orthorhombic Zn₁₀Cu₂Hf (space group #69) / r²SCAN / σ_abs/V for a small spherical nanoparticle in water at λ = 400–700 nm 13 μm²/μm³ / σ_abs/V for a small spherical nanoparticle in water at λ = 700–1350 nm 4.3 μm²/μm³
La2PdAg (space group Amm2) / r²SCAN / σ_abs/V for a small spherical nanoparticle in water at λ = 400–700 nm 23 μm²/μm³ / σ_abs/V for a small spherical nanoparticle in water at λ = 700–1350 nm 7.5 μm²/μm³
cubic Zn₂CuNi (space group #225) / r²SCAN / σ_abs/V for a small spherical nanoparticle in water at λ = 400–700 nm 26 μm²/μm³ / σ_abs/V for a small spherical nanoparticle in water at λ = 700–1350 nm 3.7 μm²/μm³
trigonal Pt₂IrMg₇ (space group #156) / r²SCAN / σ_abs/V for a small spherical nanoparticle in water at λ = 400–700 nm 20 μm²/μm³ / σ_abs/V for a small spherical nanoparticle in water at λ = 700–1350 nm 4.5 μm²/μm³
tetragonal GaSr₄Sb₄ (space group #137) / r2SCAN+rVV10 / σ_abs/V for a small spherical nanoparticle in water at λ = 400–700 nm 9.6 μm²/μm³ / σ_abs/V for a small spherical nanoparticle in water at λ = 700–1350 nm 5.9 μm²/μm³
ScHfPt4Ga2 (space group P-6m2) / r²SCAN / σ_abs/V for a small spherical nanoparticle in water at λ = 400–700 nm 14 μm²/μm³ / σ_abs/V for a small spherical nanoparticle in water at λ = 700–1350 nm 6.8 μm²/μm³
V12RuSi3 (space group Pmmm) / r²SCAN / σ_abs/V for a small spherical nanoparticle in water at λ = 400–700 nm 11 μm²/μm³ / σ_abs/V for a small spherical nanoparticle in water at λ = 700–1350 nm 3.0 μm²/μm³
monoclinic Pt₄PdMo (space group #12) / r²SCAN / σ_abs/V for a small spherical nanoparticle in water at λ = 400–700 nm 8.1 μm²/μm³ / σ_abs/V for a small spherical nanoparticle in water at λ = 700–1350 nm 2.7 μm²/μm³
tetragonal GaPd₃La₂As₄ (space group #115) / r²SCAN / σ_abs/V for a small spherical nanoparticle in water at λ = 400–700 nm 16 μm²/μm³ / σ_abs/V for a small spherical nanoparticle in water at λ = 700–1350 nm 6.4 μm²/μm³
cubic AlRuCoFe (space group #216) / r²SCAN / σ_abs/V for a small spherical nanoparticle in water at λ = 400–700 nm 9.1 μm²/μm³ / σ_abs/V for a small spherical nanoparticle in water at λ = 700–1350 nm 3.7 μm²/μm³
tetragonal BiGa₂Zn₂ (space group #139) / r²SCAN / σ_abs/V for a small spherical nanoparticle in water at λ = 400–700 nm 4.5 μm²/μm³ / σ_abs/V for a small spherical nanoparticle in water at λ = 700–1350 nm 1.5 μm²/μm³
tetragonal AgNi₄Y₂Ge₃ (space group #115) / r²SCAN / σ_abs/V for a small spherical nanoparticle in water at λ = 400–700 nm 23 μm²/μm³ / σ_abs/V for a small spherical nanoparticle in water at λ = 700–1350 nm 6.9 μm²/μm³
Ga2BiSb (space group I-42d) / r2SCAN+rVV10 / σ_abs/V for a small spherical nanoparticle in water at λ = 400–700 nm 9.6 μm²/μm³ / σ_abs/V for a small spherical nanoparticle in water at λ = 700–1350 nm 2.6 μm²/μm³
monoclinic SnAlY₂ (space group #11) / r²SCAN / σ_abs/V for a small spherical nanoparticle in water at λ = 400–700 nm 15 μm²/μm³ / σ_abs/V for a small spherical nanoparticle in water at λ = 700–1350 nm 7.9 μm²/μm³
hexagonal Ga₂CoLa₆ (space group #189) / r²SCAN / σ_abs/V for a small spherical nanoparticle in water at λ = 400–700 nm 15 μm²/μm³ / σ_abs/V for a small spherical nanoparticle in water at λ = 700–1350 nm 4.0 μm²/μm³
orthorhombic Ga₅Ru₆Ta (space group #65) / r²SCAN / σ_abs/V for a small spherical nanoparticle in water at λ = 400–700 nm 9.3 μm²/μm³ / σ_abs/V for a small spherical nanoparticle in water at λ = 700–1350 nm 9.6 μm²/μm³